Within rVV10, In2CuO4 (Fd-3m, no. 227) is found to have a unit cell volume (Z = 8) of 744.8 Å³.

Li2GeF6 (P-31m, no. 162) was studied in TM, where its unit cell volume (9 atoms) equals 85.70 Å³.